Calculated properties

r²SCAN+rVV10 gives MnSnTaS<sub>6</sub> (P3m1) (remark: another spin order may be lower) a magnetic moment per formula unit of 3.02 μB.

r2SCAN predicts that Sr(N3)2 (Fddd) has a net moment of 0.00 μB per formula unit.